| Compound | Symmetry | Method | Result |
|---|---|---|---|
| AlB4N3P2 | #8 | hybrid DFT (HSE06) | cell volume per atom 8.9 Å³/atom |
| FrCuS2O8 | #2 | DFT (r2SCAN) | effective hole mass along a direction 3 degrees from the crystallographic b axis 4.8 mₑ; hole effective mass at 5° from the normal to the bc plane 11 mₑ |